Calculated properties

[PBEsol+DMFT] NiWSe4 [P2/c]: Sommerfeld coefficient γ = 10.908 mJ/(mol K²)
[r²SCAN] Ag1 In1 Mg5 [P4/mmm, tetragonal]: distance to the convex hull = 73 meV/atom, cohesive energy E_c = 2.03 eV/atom, electronic DOS g(E_F) = 0.34 per eV per atom, bare linear specific-heat coefficient γ_b = 5.67 mJ/(mol K²), theoretical density = 3.64 g/cm^3
[r2SCAN+rVV10] amorphous Hf90Al10 oxynitride with 45% N (remark: a learned potential made the glass): vibrational contribution to the entropy at 300 K = 2.44 k_B per atom, phonon zero-point energy = 69.6 meV/atom
[r²SCAN] Nb6 Ta2 V1 [P-1, triclinic]: distance to the convex hull = 44 meV/atom, cohesive energy E_c = 6.56 eV/atom, electronic DOS g(E_F) = 1.26 per eV per atom, bare linear specific-heat coefficient γ_b = 26.73 mJ/(mol K²), theoretical density = 10.14 g/cm^3, DFT+SOC formation energy = 0.018 eV/atom
[r2SCAN+rVV10] Ba1 Bi1 Pt2 Sb1 [P21/m, monoclinic]: distance to the convex hull = 0.0 meV/atom, cohesive energy E_c = 4.77 eV/atom, electronic DOS g(E_F) = 0.49 per eV per atom, bare linear specific-heat coefficient γ_b = 5.75 mJ/(mol K²), theoretical density = 11.47 g/cm^3, DFT+SOC formation energy = -0.751 eV/atom
[PBEsol+DMFT] RhB [P-6m2]: Sommerfeld coefficient γ = 2.012 mJ/(mol K²)
[r²SCAN] Al2 Ba1 In2 [I4/mmm, tetragonal]: distance to the convex hull = 7 meV/atom, cohesive energy E_c = 3.19 eV/atom, electronic DOS g(E_F) = 0.20 per eV per atom, bare linear specific-heat coefficient γ_b = 2.35 mJ/(mol K²), theoretical density = 5.25 g/cm^3
[r²SCAN] Ge1 Ir1 La1 [Pnma, orthorhombic]: distance to the convex hull = 56 meV/atom, cohesive energy E_c = 5.87 eV/atom, electronic DOS g(E_F) = 0.53 per eV per atom, bare linear specific-heat coefficient γ_b = 3.78 mJ/(mol K²), theoretical density = 10.75 g/cm^3, DFT+SOC formation energy = -0.880 eV/atom
[r²SCAN] Ag1 As3 Ba2 Pt4 [P-4m2, tetragonal]: distance to the convex hull = 100 meV/atom, cohesive energy E_c = 4.56 eV/atom, electronic DOS g(E_F) = 0.44 per eV per atom, bare linear specific-heat coefficient γ_b = 10.5 mJ/(mol K²), theoretical density = 10.84 g/cm^3, DFT+SOC formation energy = -0.700 eV/atom
[PBEsol+DMFT] Ag2 Al4 Co1 Pt1 [P4mm, tetragonal]: Sommerfeld coefficient γ = 12.288 mJ/(mol K²)
[PBEsol+DMFT] Nb1 Sn2 [I4/mcm, tetragonal], (101) face, 4.3 Å film: Sommerfeld coefficient γ = 5.079 mJ/(mol K²)
[PBEsol+DMFT] Ag1 Co3 Nb1 Ni1 [R3m, rhombohedral]: Sommerfeld coefficient γ = 35.358 mJ/(mol K²)
[PBEsol+DMFT] Nb1 Pt2 [I4/mmm, tetragonal]: Sommerfeld coefficient γ = 3.840 mJ/(mol K²)
[r²SCAN] Li4 Nb3 O12 Ta1 [R3, rhombohedral]: average atomic volume at 300 K = 10.73 Å³/atom, density ρ at T = 300 K = 5.25 g/cm^3, static bulk modulus = 120 GPa, bulk modulus (0 K) = 114 GPa, bulk modulus (300 K) = 111 GPa, C_p(300 K) = 386 J/(mol K)
[r²SCAN] Al2 Ir1 Li1 [Fm-3m, cubic]: distance to the convex hull = 0.0 meV/atom, cohesive energy E_c = 4.75 eV/atom, electronic DOS g(E_F) = 0.37 per eV per atom, bare linear specific-heat coefficient γ_b = 3.52 mJ/(mol K²), theoretical density = 7.78 g/cm^3, DFT+SOC formation energy = -0.775 eV/atom
[r²SCAN] B2 C5 Pr5 [P4/ncc, tetragonal]: distance to the convex hull = 9 meV/atom, electronic DOS g(E_F) = 0.32 per eV per atom, bare linear specific-heat coefficient γ_b = 9.1 mJ/(mol K²), theoretical density = 6.24 g/cm^3